First-principles data

r²SCAN predicts that LiPd in P-6m2, hexagonal (remark: without LO-TO splitting) has a top zone-centre optical mode of 397 cm-1. r²SCAN gives PdSn in Cmcm, orthorhombic (remark: without LO-TO splitting) a top zone-centre optical mode of 171 cm-1. PBEsol gives RbTlSb2S4 in C2, monoclinic (remark: without LO-TO splitting) a top zone-centre optical mode of 320 cm-1. vdW-DF2 gives ordered In0.5Ga0.5P0.25Sb0.75 in P3m1, trigonal (remark: without LO-TO splitting) a top zone-centre optical mode of 262 cm-1. r²SCAN predicts that MgSc2O in R-3m (remark: without LO-TO splitting) has a top zone-centre optical mode of 424 cm-1. PBEsol gives ScLaAgCu in F-43m (remark: without LO-TO splitting) a top zone-centre optical mode of 154 cm-1. PET-OMAD-S+D3(BJ) (machine-learned potential) gives In4NPAs2 in I-4 (remark: without LO-TO splitting) a top zone-centre optical mode of 494 cm-1. MACE-MPA-0 (machine-learned potential) gives ZrW2Mo2C5 in P3m1, trigonal (remark: without LO-TO splitting) a top zone-centre optical mode of 605 cm-1.